Calculated properties

Within r2SCAN, brown phase BaNd2CuO5 is found to have an effective DOS Nv (T = 300 K) of 5.3e+20 cm⁻³, an energy separation to the next valence band of the same spin of 0.00 eV and an energy distance to the opposite-spin VBM of 0.88 eV.

the barium platinum plutonium oxide BaPtPuO6 (P-31c) was studied in r2SCAN, where its effective DOS Nv (T = 300 K) equals 1.6e+20 cm⁻³, its energy separation to the next valence band of the same spin equals 0.00 eV and its energy distance to the opposite-spin VBM equals 0.23 eV.

Within r2SCAN+U, Mg30ZnCrO32 (P4/mmm) is found to have an effective DOS Nv (T = 300 K) of 5.5e+20 cm⁻³ and an energy separation to the next valence band of the same spin of 1.55 eV.

Within r2SCAN+rVV10, C11H10Cl2N2NiO (P-1) is found to have an effective DOS Nv (T = 300 K) of 9.3e+19 cm⁻³, an energy separation to the next valence band of the same spin of 0.16 eV and an energy distance to the opposite-spin VBM of 0.10 eV.

Within r2SCAN+rVV10, GdI2Br (C2/m) is found to have an effective DOS Nv (T = 300 K) of 3.9e+19 cm⁻³ and an energy separation to the next valence band of the same spin of 0.32 eV.

Within r2SCAN+rVV10, the calcium europium bromide Ca3EuBr8 (R-3m) is found to have an effective DOS Nv (T = 300 K) of 4.8e+20 cm⁻³ and an energy separation to the next valence band of the same spin of 0.00 eV.

the neptunium plutonium sulfide Np2PuS6 (Immm) was studied in r2SCAN, where its effective DOS Nv (T = 300 K) equals 3.2e+19 cm⁻³, its energy separation to the next valence band of the same spin equals 0.37 eV and its energy distance to the opposite-spin VBM equals 0.46 eV.

TaSBr (F-43m) was studied in r2SCAN, where its effective DOS Nv (T = 300 K) equals 3.9e+20 cm⁻³, its energy separation to the next valence band of the same spin equals 0.12 eV and its energy distance to the opposite-spin VBM equals 0.52 eV.

Within r2SCAN+rVV10, (NH4)2NbCl6 (Fm-3m) is found to have an effective DOS Nv (T = 300 K) of 5.4e+20 cm⁻³, an energy separation to the next valence band of the same spin of 2.39 eV and an energy distance to the opposite-spin VBM of 2.41 eV.

HfVO4 (I41md) was studied in r2SCAN+U, where its effective DOS Nv (T = 300 K) equals 3.4e+20 cm⁻³, its energy separation to the next valence band of the same spin equals 0.00 eV and its energy distance to the opposite-spin VBM equals 0.82 eV.

the rubidium lead manganese chloride RbPbMn2Cl8 (P-3) was studied in r2SCAN+U+rVV10, where its effective DOS Nv (T = 300 K) equals 4.2e+20 cm⁻³, its energy separation to the next valence band of the same spin equals 0.00 eV and its energy distance to the opposite-spin VBM equals 0.21 eV.

C16H30N2NiO10 (P-1) was studied in r2SCAN+rVV10, where its effective DOS Nv (T = 300 K) equals 2.9e+20 cm⁻³, its energy separation to the next valence band of the same spin equals 0.08 eV and its energy distance to the opposite-spin VBM equals 0.16 eV.

the iron protactinium osmium oxide FePaOsO6 (C2/c) was studied in r2SCAN+U, where its effective DOS Nv (T = 300 K) equals 4.6e+20 cm⁻³, its energy separation to the next valence band of the same spin equals 0.00 eV and its energy distance to the opposite-spin VBM equals 1.19 eV.

the lanthanum manganese tin sulfide La6MnSn2S14 (P3) was studied in r2SCAN, where its effective DOS Nv (T = 300 K) equals 3.3e+20 cm⁻³, its energy separation to the next valence band of the same spin equals 0.00 eV and its energy distance to the opposite-spin VBM equals 0.54 eV.

Within r2SCAN+U, Sr3Ca5Mn7TiO24 (Cm) is found to have an effective DOS Nv (T = 300 K) of 4.1e+19 cm⁻³, an energy separation to the next valence band of the same spin of 0.05 eV and an energy distance to the opposite-spin VBM of 0.04 eV.

Within r2SCAN, BaPtNpO6 (P312) is found to have an effective DOS Nv (T = 300 K) of 1.7e+20 cm⁻³, an energy separation to the next valence band of the same spin of 0.00 eV and an energy distance to the opposite-spin VBM of 0.01 eV.

Within r2SCAN+U+rVV10, the potassium magnesium vanadium bromide KMgVBr6 (C2/c) is found to have an effective DOS Nv (T = 300 K) of 5.7e+20 cm⁻³, an energy separation to the next valence band of the same spin of 0.00 eV and an energy distance to the opposite-spin VBM of 0.46 eV.

Within r2SCAN, the radium technetium fluoride Ra2TcF8 (C2/m) is found to have an effective DOS Nv (T = 300 K) of 2.2e+21 cm⁻³, an energy separation to the next valence band of the same spin of 0.01 eV and an energy distance to the opposite-spin VBM of 1.50 eV.

C2H8Cl2CoN4S2 (Cc) was studied in r2SCAN+rVV10, where its effective DOS Nv (T = 300 K) equals 1.8e+20 cm⁻³, its energy separation to the next valence band of the same spin equals 0.00 eV and its energy distance to the opposite-spin VBM equals 0.55 eV.

the barium uranium oxide Ba4U3O10 (C2) was studied in r2SCAN+U, where its effective DOS Nv (T = 300 K) equals 5.2e+19 cm⁻³ and its energy separation to the next valence band of the same spin equals 0.01 eV.

the cesium neptunium plutonium selenide Cs2NpPuSe4 (P2/m) was studied in r2SCAN+rVV10, where its effective DOS Nv (T = 300 K) equals 2.8e+19 cm⁻³, its energy separation to the next valence band of the same spin equals 0.29 eV and its energy distance to the opposite-spin VBM equals 1.73 eV.

Within r2SCAN, the promethium rhenium oxide Pm6ReO12 (R-3) is found to have an effective DOS Nv (T = 300 K) of 8.9e+20 cm⁻³, an energy separation to the next valence band of the same spin of 1.74 eV and an energy distance to the opposite-spin VBM of 1.80 eV.

CrPaSe4 (C2/c) was studied in r2SCAN, where its effective DOS Nv (T = 300 K) equals 1.8e+19 cm⁻³, its energy separation to the next valence band of the same spin equals 0.04 eV and its energy distance to the opposite-spin VBM equals 0.32 eV.

Ba2La2CoW2O12 (R-3m) was studied in r2SCAN+U, where its effective DOS Nv (T = 300 K) equals 3.8e+20 cm⁻³, its energy separation to the next valence band of the same spin equals 0.13 eV and its energy distance to the opposite-spin VBM equals 0.33 eV.

Within r2SCAN, Ag2CmO4 (C2/c) is found to have an effective DOS Nv (T = 300 K) of 2.6e+20 cm⁻³, an energy separation to the next valence band of the same spin of 0.05 eV and an energy distance to the opposite-spin VBM of 0.44 eV.

Rb3Cr2PuSe6 (C2/m) was studied in r2SCAN+rVV10, where its effective DOS Nv (T = 300 K) equals 1.1e+20 cm⁻³, its energy separation to the next valence band of the same spin equals 0.05 eV and its energy distance to the opposite-spin VBM equals 0.94 eV.

Within r2SCAN, NbP2O7 (Pca21) is found to have an effective DOS Nv (T = 300 K) of 1.9e+20 cm⁻³ and an energy separation to the next valence band of the same spin of 0.00 eV.

the francium nickel iron fluoride FrNiFeF6 (Imma) was studied in r2SCAN+U, where its effective DOS Nv (T = 300 K) equals 1.5e+20 cm⁻³, its energy separation to the next valence band of the same spin equals 0.24 eV and its energy distance to the opposite-spin VBM equals 0.08 eV.

Within r2SCAN+U, Cu3FeCmTi3O12 (R-3) is found to have an effective DOS Nv (T = 300 K) of 4.4e+19 cm⁻³, an energy separation to the next valence band of the same spin of 0.00 eV and an energy distance to the opposite-spin VBM of 0.32 eV.

ordered Cs1.5Li0.5PuS3 (C2/m) was studied in r2SCAN+rVV10, where its effective DOS Nv (T = 300 K) equals 2.2e+20 cm⁻³, its energy separation to the next valence band of the same spin equals 0.03 eV and its energy distance to the opposite-spin VBM equals 0.72 eV.

MnTi(PO4)2 (R3) was studied in r2SCAN+U, where its effective DOS Nv (T = 300 K) equals 1.8e+21 cm⁻³, its energy separation to the next valence band of the same spin equals 0.00 eV and its energy distance to the opposite-spin VBM equals 1.27 eV.

GdClF2 (Cmcm) was studied in r2SCAN, where its effective DOS Nv (T = 300 K) equals 3.5e+20 cm⁻³, its energy separation to the next valence band of the same spin equals 0.52 eV and its energy distance to the opposite-spin VBM equals 0.04 eV.